Computed values

DFT-r2SCAN gives Fe₁₇Nd₂N₃ [R3̄m, rhombohedral] a cell volume V (hexagonal axes) of 844.8 Å³ and a number of formula units Z of 3.